Computed values

Within DFT-r2SCAN, D022 Al3Nb is found to have a cell volume V of 125.7 Å³ and a number of formula units Z of 2. tetragonal O5Pd2Y2 [P4_2/m] was studied in DFT-r2SCAN, where its volume of the unit cell (Z = 2) equals 224.2 Å³. monoclinic FO2PbSb [P2_1/m] was studied in DFT-HSE06, where its volume of the conventional unit cell equals 188.8 Å³, its number of atoms in the cell equals 10 and its volume per atom equals 18.88 Å³. tetragonal CuLi2NaSe4Ti [P-42m] was studied in PET-OMat-S (machine-learned potential), where its volume of the unit cell (Z = 1) equals 226.0 Å³ and its volume per atom equals 25.12 Å³. Within PET-OMat-S (machine-learned potential), trigonal AgCu2Rh [P3m1] is found to have a unit cell volume of 55.96 Å³ and a number of atoms in the cell of 4. Within PBE+D4, tetragonal CaO2 [I4/mmm] is found to have a conventional cell volume of 73.95 Å³ and a number of formula units Z of 2. HfZrN2 [C2/m] was studied in DFT-PBEsol, where its cell volume V equals 185.1 Å³ and its number of formula units Z equals 4. Cd3HgTe4 [Fmm2] was studied in DFT-PBEsol, where its unit cell volume equals 1098 Å³ and its number of formula units Z equals 4.